| formula | symmetry | theory | calculated bandgap [eV] |
|---|---|---|---|
| C10H18F6N4Si | P21/c | r2SCAN+rVV10 | 4.9 |